First-principles data

Y3ZnGe3 in C2/m, monoclinic by DFT-r2SCAN => N_4d(E_F) of Y in states/(eV·Y atom) 0.66, N_3d(E_F) of Zn in states/(eV·Zn atom) 0.016, N_4s(E_F) of Ge in states/(eV·Ge atom) 0.019, N_4p(E_F) of Ge in states/(eV·Ge atom) 0.24
Fe4Co3 in R3m, rhombohedral by DFT-r2SCAN => ρλ product along the least favorable axis 11.0 ×10⁻¹⁶ Ω m², spin polarization of the current 77 %
Sr(AsF6)F(010) surface in P-1, triclinic, F-terminated, with F beneath, from the bulk band edges by DFT-r2SCAN => E_vac − E_VBM 9.6 eV
CaAgAu4In2 in R-3m, rhombohedral by DFT-r2SCAN (remark: metallic, and in good metals electrons carry most of the heat) => Pugh ratio (K/G) 4.89, longitudinal wave speed c_L 2.52 km/s, shear-wave speed c_s 1.01 km/s, v_m 1.14 km/s, Debye temperature (Θ_D) 124 K, amorphous limit of the lattice thermal conductivity 0.34 W m⁻¹ K⁻¹